Computed values

With ensemble Monte Carlo (on r2SCAN's valleys corrected by HSE06, with an input set by hand), we obtain for tetragonal ZnHg₂MgSe₄ in I4̄2m (bands: hse06, direction: fastest, kelvin: 300, field: 100, length: 50, screening: 0.189) (remark: with an input chosen by hand) an electron peak velocity v_peak of 1.79 10⁷ cm/s, a field E at which electron vd reaches 90% of v_max of 50 kV/cm, a field Ep at the maximum of the electron velocity-field characteristic of 65 kV/cm, a drop in electron drift velocity from its peak to its value at twice the peak field of 29 %, an electron drift velocity under an applied field of 100 kV/cm of 1.50 10⁷ cm/s and an average electron energy at 100 kV/cm of 0.866 eV.

With ensemble Monte Carlo (on r2SCAN's valleys corrected by HSE06, with an input set by hand), we obtain for orthorhombic ZnSrBaP₂ in Cmc2₁ (bands: hse06, direction: fastest, kelvin: 300, field: 100, length: 50, height: 0.38) (remark: with an input chosen by hand) an electron peak velocity v_peak of 1.57 10⁷ cm/s, a field E at which electron vd reaches 90% of v_max of 58 kV/cm, a field Ep at the maximum of the electron velocity-field characteristic of 78 kV/cm, a drop in electron drift velocity from its peak to its value at twice the peak field of 27 %, an electron drift velocity under an applied field of 100 kV/cm of 1.48 10⁷ cm/s and an average electron energy at 100 kV/cm of 0.386 eV.

With ensemble Monte Carlo (on r2SCAN's valleys corrected by HSE06), we obtain for rhombohedral InZnMg₃AsSe₄ in R3m (bands: hse06, direction: fastest, kelvin: 300, field: 100, length: 50) an electron peak velocity v_peak of 2.00 10⁷ cm/s, a field E at which electron vd reaches 90% of v_max of 30 kV/cm, an average electron velocity over the first 50 nm at 100 kV/cm of 3.20 10⁷ cm/s and a Monte Carlo electron mobility along the field of 840 cm2/V·s.

Calculations on cubic Ga₄AsP₃ in P4̄3m with ensemble Monte Carlo (on r2SCAN's valleys corrected by HSE06) yield an electron peak velocity v_peak of 0.966 10⁷ cm/s, an average electron velocity over the first 50 nm at 100 kV/cm of 1.11 10⁷ cm/s and an electron drift velocity under an applied field of 100 kV/cm of 0.92 10⁷ cm/s.

With ensemble Monte Carlo (on r2SCAN's valleys corrected by HSE06, with an input set by hand), we obtain for tetragonal AlZnHgCuTe₄ in I4̄ (bands: hse06, direction: fastest, kelvin: 300, field: 100, length: 50, height: 0.6) (remark: with an input chosen by hand) an electron peak velocity v_peak of 1.42 10⁷ cm/s, a field E at which electron vd reaches 90% of v_max of 8.1 kV/cm, a field Ep at the maximum of the electron velocity-field characteristic of 11 kV/cm, a drop in electron drift velocity from its peak to its value at twice the peak field of 33 %, an electron drift velocity under an applied field of 100 kV/cm of 0.52 10⁷ cm/s and an average electron energy at 100 kV/cm of 0.731 eV.